DFT results

Ca3PN(211) slab in Pm-3m by DFT (r2SCAN) → γ_surf 1.1 J/m²